First-principles data

r²SCAN with the gap of HSE06, with independent particles run on rhombohedral Tb₇MnBr₁₂ [R-3, no. 148] finished: optical constant k of the film at 248 nm = 0.46, 248 nm refractive index (RI) of the film = 1.96